Simulation summary

compound & space group & functional & remark & result & lab value \\
\hline
CsIr4Ga2Si2 & P4/mmm & DFT-r2SCAN & - & ρ 10.45 g/cc; energy relative to competing phases 180 meV atom⁻¹; cohesive energy of the solid 5.28 eV/atom; N(EF) 0.40 per eV per atom & - \\
Au3CuTe4 & P-43m & r²SCAN+rVV10 & - & ρ 8.63 g/cc; cohesive energy of the solid 3.16 eV/atom; N(EF) 0.702 per eV per atom & - \\
Mo7Se8 & P3_1 & DFT-r2SCAN & - & ρ 6.85 g/cc; energy relative to competing phases 70 meV atom⁻¹; cohesive energy of the solid 4.50 eV/atom; N(EF) 0.25 per eV per atom & - \\
WFrCl7 & P-1 & DFT-r2SCAN & - & ρ 3.99 g/cc; energy relative to competing phases 19 meV atom⁻¹ & - \\
InAlAsBi & Pmmn & DFT-PBEsol & - & ρ 7.396 g/cc; mean nearest-neighbour distance 2.717 Å; lattice constant a 3.814 Å; b 5.676 Å; c lattice constant 8.829 Å; Bi-site bond length averaged over the 7 nearest neighbours 3.178 Å & - \\
a-B33Co58Mn9 & - & DFT-r2SCAN & a learned potential made the glass & mass density 7.71 g/cc & - \\
PtNi15 & P-6m2 & DFT-r2SCAN & - & ρ 10.20 g/cc; mean nearest-neighbour distance 2.465 Å; lattice constant a 4.961 Å; c lattice constant 8.215 Å; Ni-site bond length averaged over the 12 nearest neighbours 2.491 Å & - \\
Zr2YN3 & P-3m1 & DFT-r2SCAN & - & ρ 6.79 g/cc; energy relative to competing phases 10 meV atom⁻¹; cohesive energy of the solid 6.94 eV/atom; N(EF) 0.26 per eV per atom & - \\
Co2GeTe5 & Pbam & r²SCAN+rVV10 & - & ρ 7.03 g/cc; energy relative to competing phases 7 meV atom⁻¹; cohesive energy of the solid 3.47 eV/atom; N(EF) 0.05 per eV per atom & - \\
RuPb15K8Cs8Cl48 & P-1 & r²SCAN+rVV10 & - & ρ 4.07 g/cc; energy relative to competing phases 45 meV atom⁻¹; cohesive energy of the solid 3.38 eV/atom & - \\
Bi2Sr5O2 & Pbam & DFT-r2SCAN & - & ρ 5.69 g/cc; energy relative to competing phases 36 meV atom⁻¹; cohesive energy of the solid 4.09 eV/atom & - \\
Hg2SiGeTe2 & Pm & r²SCAN+rVV10 & - & ρ 8.082 g/cc; mean nearest-neighbour distance 2.783 Å; mean interatomic distance between germanium and its 6 nearest neighbouring atoms 2.877 Å; mean interatomic distance between silicon and its 6 nearest neighbouring atoms 2.796 Å & - \\
Ti5O8 & Cmcm & r²SCAN+U & - & ρ 3.90 g/cc; energy relative to competing phases 2 meV atom⁻¹ & - \\
SnAu3Sr & P4/nmm & DFT-r2SCAN & - & ρ 10.90 g/cc; mean nearest-neighbour distance 2.826 Å; lattice constant a 6.498 Å; c lattice constant 5.754 Å; Sn-site bond length averaged over the 5 nearest neighbours 2.695 Å & - \\
amorphous Si94Zr6 oxynitride with 28% N & - & r²SCAN+rVV10 & a learned potential made the glass & mass density 2.689 g/cc; elastic modulus (E) 108.745 GPa; mean cation coordination number 4.045; average bond length 1.693 Å; formation energy -2.369 eV/atom & - \\
amorphous Si50La30Hf20 oxide & - & r²SCAN+rVV10 & a learned potential made the glass & mass density 5.00 g/cc & - \\
LaTh2Sb3Te & Cc & r²SCAN+rVV10 & - & ρ 8.47 g/cc; energy relative to competing phases 34 meV atom⁻¹; cohesive energy of the solid 5.25 eV/atom & - \\
IrLuSr3O6 & R-3c & DFT-r2SCAN & - & ρ 7.75 g/cc; energy relative to competing phases -6 meV atom⁻¹; cohesive energy of the solid 5.82 eV/atom & - \\
non-crystalline In2O3-SnO2-GeO2 (35.1 mol% In2O3 and 16.2 mol% GeO2, balance SnO2) & - & r²SCAN+rVV10 & a learned potential made the glass & mass density 6.54 g/cc & - \\
Ni7B3 & P6_3mc & r²SCAN+rVV10 & - & ρ 8.31 g/cc; energy relative to competing phases 19 meV atom⁻¹; cohesive energy of the solid 5.56 eV/atom; N(EF) 0.49 per eV per atom & - \\
non-crystalline S22Sb22Se24Te32 & - & r²SCAN+rVV10 & a learned potential made the glass & mass density 5.01 g/cc & - \\
AuCoRu6 & Pm-3 & DFT-r2SCAN & - & ρ 12.68 g/cc; mean nearest-neighbour distance 2.437 Å; lattice constant a 4.834 Å; Au-site bond length averaged over the 12 nearest neighbours 2.718 Å & - \\
Mo3KS3 & P6_3/m & r²SCAN+rVV10 & - & ρ 4.85 g/cc & - \\
Cu2CdSiS4 & Pmn21 & DFT-HSE06 & - & ρ 4.22 g/cc; energy relative to competing phases -31 meV atom⁻¹ & density 4.27 g/cm³ (orthorhombic, X-ray density) \\